Computed values

AgBC4N4 in P-43m by r2SCAN shifted to the HSE06 gap -> n(0) 1.59, clamped-ion dielectric permittivity ε(∞) 2.52, index of refraction n for 589 nm light 1.61, Abbe number 37, photon energy at which the direct absorption coefficient reaches 1 μm⁻¹ 6.09 eV, calculated offset of the absorption onset above the band gap 0.10 eV
W4Mo5 in No. 139 by vdW-DF-C09 -> calculated band gap 0.00 eV
Ba8AuSb5 in I-4 by r2SCAN+rVV10 -> convex hull distance ΔE_hull 0.0 meV per atom, cohesive energy 3.80 eV/atom, calculated density 5.62 g cm⁻³, ΔEf with SOC -1.250 eV/atom
Ga3AsTeSe2 in No. 8 by r2SCAN+rVV10 -> average vibrational frequency of the gallium atoms 171 cm^-1, average vibrational frequency of the arsenic atoms 185 cm^-1, average vibrational frequency of the tellurium atoms 116 cm^-1, average vibrational frequency of the selenium atoms 142 cm^-1